r²SCAN gives Ba$_{9}$Sr$_{11}$O$_{20}$ (R$\bar{3}$m, #166) a unit cell volume (hexagonal axes) of 2274 Å³ and a number of formula units Z of 3.

r²SCAN predicts that Mg$_{3}$VRh$_{4}$ (P4/mmm, #123) has a unit cell volume (8 atoms) of 114.1 Å³ and a volume per atom of 14.26 Å³.

r²SCAN gives IrCo5Ag2 (Amm2) a unit-cell volume (Z = 2) of 209.5 Å³ and a volume per atom of 13.09 Å³.

r2SCAN+U gives Mn$_{2}$V$_{7}$O$_{11}$ (P$\bar{1}$, #2) a volume of the unit cell of 202.6 Å³ and a number of formula units Z of 1.

rev-vdW-DF2 gives GeS$_{2}$-II a unit cell volume (12 atoms) of 280.1 Å³.

GGA-PBE gives NbZrO4 (P-4m2) a volume of the unit cell (Z = 1) of 66.86 Å³.

SevenNet-0 (machine-learned potential) gives TiVN$_{2}$ (C2/m, #12) a unit cell volume (8 atoms) of 73.38 Å³ and a volume per atom of 9.172 Å³.

SevenNet-0 (machine-learned potential) predicts that SiO2 (C2/m) has a unit cell volume (Z = 6) of 153.4 Å³.

r2SCAN+rVV10 gives L12 PdFe$_{3}$ a unit cell volume of 51.50 Å³ and a number of formula units Z of 1.

r²SCAN gives Sr4SiSe2 (I-42d) a conventional cell volume of 867.7 Å³, a number of atoms in the cell of 28 and a volume per atom of 30.99 Å³.

vdW-DF-cx predicts that L21 Pd$_{2}$ZrIn has a unit cell volume (16 atoms) of 280.2 Å³.

HSE gives BaSr2Pb3Se6 (C2/m) a cell volume of 748.6 Å³ and a number of atoms in the cell of 24.

r²SCAN predicts that BiAs (R3m, #160) has a unit-cell volume (hexagonal axes, Z = 3) of 171.8 Å³.

HSEsol predicts that Rb$_{2}$CuInBr$_{6}$ (P2$_{1}$, #4) has a unit cell volume (20 atoms) of 647.6 Å³.

r²SCAN gives KLaF$_{4}$ (P4/mmm, #123) a unit cell volume of 103.5 Å³ and a number of atoms in the cell of 6.

r2SCAN+U predicts that CrTaO$_{4}$ (P2/m, #10) has a volume of the unit cell of 271.2 Å³ and a number of formula units Z of 4.

BLYP+D3(BJ) predicts that In$_{3}$AlP$_{3}$Sb (Aem2, #39) has a unit-cell volume of 852.8 Å³ and a number of formula units Z of 4.

r²SCAN gives Hf$_{5}$Pt$_{3}$ (P6$_{3}$/mcm, #193) a volume of the unit cell of 308.5 Å³ and a number of formula units Z of 2.

r²SCAN predicts that antiperovskite Ce$_{3}$AlN (Pm$\bar{3}$m, #221) has a unit-cell volume (5 atoms) of 119.9 Å³.

r²SCAN gives Pt$_{6}$ZnSb (Fm$\bar{3}$m, #225) a cell volume (32 atoms) of 500.5 Å³ and a volume per atom of 15.64 Å³.

r2SCAN+rVV10 predicts that MgInAlO$_{4}$ (P2/m, #10) has a conventional cell volume (14 atoms) of 154.4 Å³.

GGA-PBEsol gives Ti$_{4}$AlGe (I422, #97) a unit cell volume (12 atoms) of 193.8 Å³.

HSE predicts that Al$_{5}$BNP$_{3}$As$_{2}$ (Pm, #6) has a cell volume of 211.2 Å³ and a number of atoms in the cell of 12.

GGA-PBE predicts that wurtzite AlAs has a cell volume V (Z = 2) of 94.35 Å³.

GGA-PBE gives CuIn$_{2}$Al$_{3}$O$_{8}$ (Cm, #8) a conventional cell volume (28 atoms) of 319.7 Å³ and a volume per atom of 11.42 Å³.

r2SCAN+SOC predicts that La$_{6}$PdIn$_{2}$ (P$\bar{6}$2m, #189) has a conventional cell volume of 286.9 Å³ and a number of atoms in the cell of 9.

r2SCAN+U+rVV10 predicts that CrK2RbCl6 (P21/c, #14) has a unit-cell volume of 562.8 Å³ and a number of formula units Z of 2.

PET-OMAD-S (machine-learned potential) predicts that CuScO$_{2}$ (C2/m, #12) has a volume of the unit cell (8 atoms) of 100.4 Å³.

r²SCAN predicts that MgYAg$_{2}$ (P4/mmm, #123) has a unit cell volume (Z = 1) of 84.37 Å³.

r²SCAN gives NiCuTe (F$\bar{4}$3m, #216) a volume of the conventional unit cell (12 atoms) of 197.7 Å³.

AM05 predicts that LiMg7 (P-6m2) has a unit cell volume of 176.5 Å³ and a number of atoms in the cell of 8.

r²SCAN gives Pd$_{8}$Ga$_{2}$As (C2/m, #12) a cell volume of 334.6 Å³, a number of formula units Z of 2 and a volume per atom of 15.21 Å³.